monoclinic Al$_{2}$ScIn$_{3}$N$_{6}$ in C2, #5 | GGA-PBEsol | unit cell volume: 264.4 Å³ | number of atoms in the cell: 24
trigonal Mg$_{5}$ZnO$_{6}$ in P31m, #157 | SevenNet-l3i5 (machine-learned potential) | cell volume V: 147.3 Å³ | number of atoms in the cell: 12
Th6Tl2C in Fm-3m | r2SCAN+rVV10 | unit cell volume: 995.0 Å³ | number of formula units Z: 4
trigonal MgYIr$_{2}$Ge$_{2}$ in P-3m1, #164 | HSE12s | volume of the unit cell: 104.1 Å³ | number of formula units Z: 1
monoclinic Cr$_{3}$Sb$_{5}$O$_{16}$ in C2/c, #15 | r2SCAN+U | unit cell volume (Z = 4): 1094 Å³
rhombohedral Ag$_{2}$Bi$_{4}$Se$_{7}$ in R-3m, #166 | r2SCAN+rVV10 | volume of the unit cell (hexagonal axes): 1026 Å³ | number of formula units Z: 3
cubic Cu$_{4}$TiTe$_{4}$ in P-43m, #215 | r2SCAN+rVV10 | unit cell volume (Z = 1): 211.0 Å³ | volume per atom: 23.44 Å³
monoclinic Ta$_{2}$MoGeSi$_{5}$ in Cm, #8 | GGA-PBE | volume of the conventional unit cell (Z = 2): 263.6 Å³
orthorhombic InBPSb in Pmm2, #25 | HSE | unit cell volume (8 atoms): 171.2 Å³
orthorhombic potassium metavanadate in Pbcm, #57 | r2SCAN0 | unit-cell volume: 309.8 Å³ | number of formula units Z: 4
YTiB4 in Pmmm | r²SCAN | unit cell volume (Z = 1): 62.20 Å³ | volume per atom: 10.37 Å³
tetragonal Lu$_{4}$Ir$_{2}$AgAuC$_{2}$ in I4/mmm, #139 | GGA-PBEsol | cell volume V (20 atoms): 352.4 Å³
rhombohedral La$_{2}$Os$_{2}$Br in R-3m, #166 | GGA-PBE | conventional cell volume (hexagonal axes): 414.8 Å³ | number of atoms in the cell: 15
rhombohedral SrTl$_{2}$O$_{2}$ in R-3m, #166 | HSE06+D3(BJ) | conventional cell volume (hexagonal axes): 296.4 Å³ | number of atoms in the cell: 15
orthorhombic Rb$_{3}$Li$_{4}$Mg$_{4}$H$_{5}$F$_{10}$ in Cmmm, #65 | r2SCAN+rVV10 | cell volume: 593.8 Å³ | number of formula units Z: 2 | volume per atom: 11.42 Å³
tetragonal AgPdAu$_{6}$ in I4/mmm, #139 | GGA-PBEsol | unit-cell volume (16 atoms): 265.5 Å³
trigonal Ba$_{3}$CaGe$_{2}$O$_{8}$ in P-3m1, #164 | rigid-ion Morse (force field) | conventional cell volume: 229.9 Å³ | number of formula units Z: 1 | volume per atom: 16.42 Å³
monoclinic C$_{34}$H$_{24}$Te$_{2}$ in C2/c, #15 | LDA | cell volume V: 2286 Å³ | number of atoms in the cell: 240 | volume per atom: 9.525 Å³
rhombohedral Sc$_{2}$MgTiB$_{4}$N$_{2}$ in R3m, #160 | r²SCAN | cell volume (hexagonal axes): 300.6 Å³ | number of atoms in the cell: 30
tetragonal VFe$_{3}$N in P4/mmm, #123 | MACE-MPA-0 (machine-learned potential) | conventional cell volume: 54.60 Å³ | number of atoms in the cell: 5 | volume per atom: 10.92 Å³
orthorhombic CrCo$_{3}$ in Pmmm, #47 | MEAM (force field) | volume of the unit cell (4 atoms): 44.54 Å³ | volume per atom: 11.13 Å³
orthorhombic CdZn$_{3}$Se$_{3}$Te in Pmm2, #25 | GGA-PBE | unit cell volume: 212.2 Å³ | number of formula units Z: 1
tetragonal Ga$_{2}$SbBi in P-4m2, #115 | LDA | conventional cell volume (4 atoms): 116.2 Å³
orthorhombic lanthanum monosilicide in Cmcm, #63 | r²SCAN | unit cell volume: 207.2 Å³ | number of atoms in the cell: 8
Ge2SiC in Pmm2 | GGA-PBEsol | unit cell volume: 198.8 Å³ | number of formula units Z: 3
Hg3SSe2 in Cmc21 | r²SCAN | unit cell volume: 680.5 Å³ | number of atoms in the cell: 24
tetragonal Li$_{4}$BaN$_{2}$ in I4$_{1}$/amd, #141 | MACE-MPA-0 (machine-learned potential) | unit cell volume (28 atoms): 425.0 Å³
orthorhombic MgZnCdSe$_{2}$Te in Cmc2$_{1}$, #36 | LDA | unit cell volume (Z = 4): 635.6 Å³ | volume per atom: 26.48 Å³
rhombohedral CsDySe$_{2}$ in R-3m, #166 | r2SCAN+rVV10 | unit-cell volume (hexagonal axes): 381.0 Å³ | number of atoms in the cell: 12
Mn4BC in I422 | LDA | unit-cell volume (Z = 2): 97.85 Å³ | volume per atom: 8.154 Å³
cubic NaMgPdH$_{6}$ in F-43m, #216 | r²SCAN | unit cell volume (Z = 4): 313.6 Å³
orthorhombic SrNiCo$_{2}$O$_{6}$ in Cmcm, #63 | r2SCAN+U | conventional cell volume: 472.8 Å³ | number of formula units Z: 4